## CeNi4Al [Cmmm]
r²SCAN results
unit cell volume: 168.5 Å³
number of atoms in the cell: 12

## YOBr [R-3m]
PET-OMAD-S+D3(BJ) (machine-learned potential) results
unit cell volume (hexagonal axes, 18 atoms): 352.6 Å³

## InAl3SbAs3 [P3m1]
r²SCAN results
unit cell volume: 206.3 Å³
number of formula units Z: 1

## MgO2H2 [I4_1/amd]
vdW-DF-cx results
unit cell volume (20 atoms): 130.4 Å³

## KBe4F9 [P-6c2]
r²SCAN0 results
unit cell volume (Z = 2): 310.0 Å³

## Cs2AgInCl6 double perovskite
PBE+D3(BJ) results
unit cell volume (40 atoms): 1173 Å³

## rhombohedral AgBiSe2
GGA-PBEsol results
unit cell volume (hexagonal axes, 12 atoms): 284.8 Å³

## BeSc2SiO6 [P2_1/c]
r²SCAN results
unit cell volume (20 atoms): 171.4 Å³

## Sr2F3Cl [R3m]
GGA-PBEsol results
unit cell volume (hexagonal axes): 352.5 Å³
number of atoms in the cell: 18

## BaSrPo2 [P4/mmm]
r²SCAN results
unit cell volume: 174.6 Å³
number of formula units Z: 1

## CrB-type YSi [Cmcm]
LDA results
unit cell volume (Z = 4): 164.6 Å³

## CsRbBr2 [P-3m1]
GGA-PBEsol results
unit cell volume: 173.0 Å³
number of atoms in the cell: 4
volume per atom: 43.24 Å³